Computed values

Compound, Symmetry, Method, Remark, Bulk over shear modulus, Longitudinal sound speed [km/s], Transverse sound speed [km/s], Mean sound speed [km/s], Debye temperature [K], Minimum lattice thermal conductivity [W/(m K)]
Pr₉Ga₄, I4/m, r2SCAN, "metallic, and in good metals electrons carry most of the heat", 2.06, 3.33, 1.81, 2.02, 193, 0.40
Zr4RhCu, I422, r2SCAN, "metallic, and in good metals electrons carry most of the heat", 5.34, 4.56, 1.76, 2.00, 222, 0.62
BiNi2SnO6, R3, r2SCAN+U, -, 2.20, 5.79, 3.08, 3.44, 451, 1.3
ZrTi₄Co₅, P4/mmm, r2SCAN, "metallic, and in good metals electrons carry most of the heat", 1.92, 6.14, 3.41, 3.80, 469, 1.2
LiO₂, P2₁/c, r2SCAN, -, 2.08, 5.36, 2.90, 3.24, 441, 1.3
SrPdPt₄, P6̄m2, r2SCAN, "metallic, and in good metals electrons carry most of the heat", 2.28, 4.28, 2.25, 2.52, 283, 0.70
BaSr₃Mg₂, P4mm, r2SCAN, "metallic, and in good metals electrons carry most of the heat", 1.50, 3.24, 1.92, 2.13, 178, 0.31
CrTa₂Se₄, C2/m, r2SCAN, "metallic, and in good metals electrons carry most of the heat", 1.77, 4.07, 2.31, 2.57, 283, 0.66
Mg₂NiPdAs₂, Ibam, r2SCAN, "metallic, and in good metals electrons carry most of the heat", 2.39, 4.93, 2.55, 2.86, 333, 0.86
SrMg₁₁Al, C2/m, r2SCAN, "metallic, and in good metals electrons carry most of the heat", 1.40, 6.06, 3.66, 4.05, 417, 0.89
Ba₂Mn₂TiSi₂O₉(PO₄), P1̄, r2SCAN+U, -, 2.07, 5.60, 3.04, 3.39, 426, 1.2
HfNbIn₂, P4/mmm, r2SCAN, "metallic, and in good metals electrons carry most of the heat", 2.20, 4.36, 2.32, 2.59, 283, 0.67
BaAu₂Bi₂, I4/mmm, r2SCAN+rVV10, "metallic, and in good metals electrons carry most of the heat", 4.52, 2.74, 1.13, 1.28, 125, 0.30
Rb₂Sc₂PaS₆, C2/m, r2SCAN+rVV10, -, 1.74, 4.37, 2.50, 2.77, 274, 0.57
Ca₂YAu₂, P4/mbm, r2SCAN, "metallic, and in good metals electrons carry most of the heat", 2.46, 3.46, 1.78, 1.99, 199, 0.44
Pt₆In₂BP, I4mm, r2SCAN, "metallic, and in good metals electrons carry most of the heat", 3.16, 3.67, 1.73, 1.95, 225, 0.60